DFT results

Within r2SCAN+U, Cu2ScGaO4 (space group P-3m1) is found to have a maximum zone-center phonon frequency without the nonanalytic correction of 751 cm^-1, a fraction of the total IR intensity in the strongest line of 52 %, an integrated intensity of the strongest infrared band of 2634 km/mol per formula unit, a total integrated infrared absorption intensity per unit volume of 53.57 km/mol per Å³ and a position of the strongest IR band of 382 cm^-1.